compound	space group	theory	unit cell volume (Z = 4) [Å³]
NaV₂O₅	P1̄, triclinic	r2SCAN meta-GGA	411.8